First-principles data

r2SCAN+rVV10 with HSE06 band edges gives P4/nmm Bi2OS2(001) on Fm-3m MnSe(100) a VBM of Bi2OS2 relative to MnSe of -0.915 eV and a CBM of Bi2OS2 relative to MnSe of -2.17 eV.
r2SCAN+rVV10 with HSE06 band edges predicts that Pnma SnS(100) on F-43m HfPdSn(110) has a VBM of SnS relative to HfPdSn of -0.36 eV.